First-principles data

r2SCAN+rVV10 gives the P6_3mc CdSe(10-10)/I4/mmm RbAgO(110) interface a work of interfacial separation of 0.348 J/m^2, a shortest nearest-neighbor distance across the interface of 2.18 Å and an interface dipole of 1.26 eV.
DFT-PBEsol predicts that CoNi2Sn4 (space group C2/m) has a formation energy per atom of -0.22 eV atom⁻¹.